First-principles data

compound	method	remark	result
Si1−xGex (x = 0.03125)/Si1−xGex (x = 0.75) heterojunction, pseudomorphic on Si0.75Ge0.25(001)	HSE06 with spin–orbit coupling	-	conduction band offset of Si0.25Ge0.75 with respect to Si0.96875Ge0.03125 0.405 eV; valence band offset of Si0.96875Ge0.03125 with respect to Si0.25Ge0.75 -0.648 eV; computed energy gap of Si0.96875Ge0.03125 0.970 eV; computed energy gap of Si0.25Ge0.75 0.728 eV
In0.125Al0.5625Ga0.3125As/AlxGa1−xAs (x = 0.0625) heterojunction, pseudomorphic on GaAs(001)	HSE06 with spin–orbit coupling	-	conduction band offset of Al0.0625Ga0.9375As with respect to In0.125Al0.5625Ga0.3125As -0.267 eV; valence band offset of In0.125Al0.5625Ga0.3125As with respect to Al0.0625Ga0.9375As -0.224 eV; computed energy gap of In0.125Al0.5625Ga0.3125As 1.864 eV; computed energy gap of Al0.0625Ga0.9375As 1.373 eV
In0.1875Al0.8125As0.875Sb0.125/InxAl1−xAs (x = 0.4375) heterojunction, pseudomorphic on InP(110)	HSE06 with spin–orbit coupling	-	conduction band offset of In0.4375Al0.5625As with respect to In0.1875Al0.8125As0.875Sb0.125 -0.250 eV; valence band offset of In0.1875Al0.8125As0.875Sb0.125 with respect to In0.4375Al0.5625As 0.068 eV; computed energy gap of In0.1875Al0.8125As0.875Sb0.125 1.679 eV; computed energy gap of In0.4375Al0.5625As 1.497 eV
AlxGa1−xAs (x = 0.125)/In0.25Al0.75As0.75P0.25 heterojunction, pseudomorphic on GaAs(001)	HSE06 with spin–orbit coupling	-	conduction band offset of In0.25Al0.75As0.75P0.25 with respect to Al0.125Ga0.875As 0.074 eV; valence band offset of Al0.125Ga0.875As with respect to In0.25Al0.75As0.75P0.25 0.395 eV; computed energy gap of Al0.125Ga0.875As 1.439 eV; computed energy gap of In0.25Al0.75As0.75P0.25 1.907 eV
Si1−xGex (x = 0.21875)/Si1−xGex (x = 0.0625) heterojunction, pseudomorphic on Si(001)	HSE06 with spin–orbit coupling	-	conduction band offset of Si0.9375Ge0.0625 with respect to Si0.78125Ge0.21875 -0.0476 eV; valence band offset of Si0.78125Ge0.21875 with respect to Si0.9375Ge0.0625 0.165 eV; computed energy gap of Si0.78125Ge0.21875 0.956 eV; computed energy gap of Si0.9375Ge0.0625 1.07 eV
BiScO3/BaGeO3 heterojunction, pseudomorphic on BiScO3(001)	a dielectric-dependent hybrid with spin–orbit coupling	this method failed a lab check: barrier for electrons	conduction band offset of BaGeO3 with respect to BiScO3 -2.346 eV
InxGa1−xAs (x = 0.3125)/Al0.625Ga0.375As0.25Sb0.75 heterojunction, pseudomorphic on In0.375Al0.625As(001)	HSE06 with spin–orbit coupling	-	conduction band offset of Al0.625Ga0.375As0.25Sb0.75 with respect to In0.3125Ga0.6875As 0.815 eV; valence band offset of In0.3125Ga0.6875As with respect to Al0.625Ga0.375As0.25Sb0.75 -0.439 eV; computed energy gap of In0.3125Ga0.6875As 0.719 eV; computed energy gap of Al0.625Ga0.375As0.25Sb0.75 1.09 eV
AlP1−xSbx (x = 0.25)/InxGa1−xP (x = 0.4375) heterojunction, pseudomorphic on GaAs(001)	HSE06 with spin–orbit coupling	-	conduction band offset of In0.4375Ga0.5625P with respect to AlP0.75Sb0.25 0.323 eV; valence band offset of AlP0.75Sb0.25 with respect to In0.4375Ga0.5625P 0.128 eV; computed energy gap of AlP0.75Sb0.25 1.504 eV; computed energy gap of In0.4375Ga0.5625P 1.955 eV
InP/In0.375Al0.1875Ga0.4375As0.6875P0.3125 on InP(001)	HSE06 with spin–orbit coupling	-	conduction band offset of In0.375Al0.1875Ga0.4375As0.6875P0.3125 with respect to InP 0.078 eV; valence band offset of InP with respect to In0.375Al0.1875Ga0.4375As0.6875P0.3125 -0.321 eV; computed energy gap of InP 1.384 eV; computed energy gap of In0.375Al0.1875Ga0.4375As0.6875P0.3125 1.141 eV
GaAs1−xPx (x = 0.6875)/AlxGa1−xP (x = 0.375) heterojunction, pseudomorphic on GaP(110)	HSE06 with spin–orbit coupling	-	conduction band offset of Al0.375Ga0.625P with respect to GaAs0.3125P0.6875 -0.168 eV; valence band offset of GaAs0.3125P0.6875 with respect to Al0.375Ga0.625P 0.500 eV; computed energy gap of GaAs0.3125P0.6875 1.878 eV; computed energy gap of Al0.375Ga0.625P 2.210 eV
InxGa1−xP (x = 0.3125)/GaAs1−xPx (x = 0.4375) heterojunction, pseudomorphic on GaAs(001)	HSE06 with spin–orbit coupling	-	conduction band offset of GaAs0.5625P0.4375 with respect to In0.3125Ga0.6875P -0.020 eV; valence band offset of In0.3125Ga0.6875P with respect to GaAs0.5625P0.4375 -0.268 eV; computed energy gap of In0.3125Ga0.6875P 1.960 eV; computed energy gap of GaAs0.5625P0.4375 1.672 eV
InAs0.125P0.875/In0.9375Ga0.0625P on InP(001)	HSE06 with spin–orbit coupling	-	conduction band offset of In0.9375Ga0.0625P with respect to InAs0.125P0.875 0.060 eV; valence band offset of InAs0.125P0.875 with respect to In0.9375Ga0.0625P 0.071 eV; computed energy gap of InAs0.125P0.875 1.234 eV; computed energy gap of In0.9375Ga0.0625P 1.365 eV
AlAs1−xPx (x = 0.5)/GaAs heterojunction, pseudomorphic on GaAs(001)	HSE06 with spin–orbit coupling	-	conduction band offset of GaAs with respect to AlAs0.5P0.5 0.136 eV; valence band offset of AlAs0.5P0.5 with respect to GaAs -0.755 eV; computed energy gap of AlAs0.5P0.5 1.923 eV; computed energy gap of GaAs 1.304 eV
AlN/AlxGa1−xN (x = 0.6875) heterojunction, pseudomorphic on Al0.6875Ga0.3125N(0001)	HSE06 with spin–orbit coupling	-	conduction band offset of Al0.6875Ga0.3125N with respect to AlN -0.558 eV; computed energy gap of AlN 5.461 eV; computed energy gap of Al0.6875Ga0.3125N 4.749 eV
GaAs1−xSbx (x = 0.5625)/AlSb heterojunction, pseudomorphic on InAs(001)	HSE06 with spin–orbit coupling	-	conduction band offset of AlSb with respect to GaAs0.4375Sb0.5625 0.799 eV; valence band offset of GaAs0.4375Sb0.5625 with respect to AlSb 0.333 eV; computed energy gap of GaAs0.4375Sb0.5625 0.287 eV; computed energy gap of AlSb 1.42 eV